1. Ca-La-Mg compound Ca₂LaMg₉ (#166): r2SCAN (remark: metallic, and in good metals electrons carry most of the heat) K/G 1.55, longitudinal elastic wave velocity (v_l) 5.43 km s⁻¹, speed of sound (transverse waves) 3.19 km s⁻¹, Debye velocity 3.54 km s⁻¹, θ_D 350 K, minimum phonon thermal conductivity 0.73 W m⁻¹ K⁻¹